We ran r2SCAN+rVV10 on KPaPuS4 [Imma, no. 74] and found that its nearest neighbours (Pa–S) is 2.72 Å, its nearest neighbours (Pu–S) is 2.81 Å and its nearest neighbours (K–S) is 2.97 Å.

When SrSiF6 [R-3, no. 148] is calculated with r2SCAN, the nearest neighbours (Si–F) is 1.69 Å and the nearest neighbours (Sr–F) is 2.45 Å.

When BaAgZn2 [Cmcm, no. 63] is calculated with r2SCAN, the nearest neighbours (Ag–Zn) is 2.66 Å and the nearest neighbours (Ba–Ag) is 3.23 Å.

We ran r2SCAN on Pb5Ge3O11 [P3] and found that its nearest neighbours (Ge–O) is 1.73 Å and its nearest neighbours (Pb–O) is 2.20 Å.

We ran r2SCAN on MgAlF5 [C2/c, no. 15] and found that its nearest neighbours (Al–F) is 1.77 Å and its nearest neighbours (Mg–F) is 1.91 Å.

We ran r2SCAN on La3Pd4Cu4 [Immm, no. 71] and found that its nearest neighbours (Cu–Cu) is 2.42 Å, its nearest neighbours (Pd–Cu) is 2.56 Å and its nearest neighbours (La–Cu) is 3.00 Å.

When Ti4CrSi3 [I4/mcm, no. 140] is calculated with r2SCAN, the nearest neighbours (Cr–Cr) is 2.44 Å, the nearest neighbours (Si–Si) is 2.44 Å, the nearest neighbours (Cr–Si) is 2.47 Å and the nearest neighbours (Ti–Si) is 2.59 Å.

When CsIrO4 [I41/a, no. 88] is calculated with r2SCAN, the nearest neighbours (Ir–O) is 1.76 Å and the nearest neighbours (Cs–O) is 3.08 Å.

We ran r2SCAN+rVV10 on Ba4RhO2 [Cmcm, no. 63] and found that its nearest neighbours (Ba–O) is 2.53 Å and its nearest neighbours (Ba–Rh) is 3.00 Å.

We ran r2SCAN+rVV10 on LiNbI6 [C2/m, no. 12] and found that its nearest neighbours (Nb–I) is 2.74 Å and its nearest neighbours (Li–I) is 2.86 Å.

When Ba2LuCmO6 [Fm-3m, no. 225] is calculated with r2SCAN, the nearest neighbours (Cm–O) is 2.15 Å, the nearest neighbours (Lu–O) is 2.17 Å and the nearest neighbours (Ba–O) is 3.05 Å.

When Mn2VGa [P4/mmm, no. 123] is calculated with r2SCAN, the nearest neighbours (Mn–Ga) is 2.62 Å and the nearest neighbours (Mn–V) is 2.62 Å.